Simulation summary

A 2D slab of Mo₃SnTe₈ (space group Pm) (2-layer-thick film) was studied in PBE+D3(BJ), where its cleavage energy equals 0.6 J/m2.

Co₄Mn₂NbSi (space group P4/mmm) was studied in r²SCAN, where its crystal density equals 8.00 g cm⁻³, its atomisation energy per atom equals 4.87 eV/atom and its DOS at the Fermi level equals 0.257 per eV per atom.

barium cyanate (BaC₂O₂N₂) (space group R-3) was studied in HSE06, where its calculated bandgap equals 6.0 eV.

Within r²SCAN, rock-salt tin monophosphide (space group Fm-3m) is found to have an electrical resistivity at 300 K of 9 uOhm cm.

delafossite CuScO2 (space group R-3m) was studied in PBEsol, where its static ε_r equals 14.

Cl₂Co₂O₃Te (space group P2₁/m) was studied in a test of r2SCAN+U+rVV10's magnetic order (no splitting calculated), where its mean altermagnetic spin-splitting energy calculated with the HSE06 hybrid functional equals 0.000 eV.

Be2GeO4 (space group P-1) was studied in HSE06, where its calculated direct gap E_g^dir equals 5.65 eV, its crystal density equals 3.89 g cm⁻³ and its energy relative to competing phases equals 44 meV per atom. As measured, Be2GeO4 (R-3) has a density of 3.868 g/cm³.

Within r²SCAN, WO2 (space group P42/mnm) (on the lattice of PbO2) is found to have a lowest optical-branch frequency at the BZ center (negative for an imaginary mode) of -390.9 cm^-1.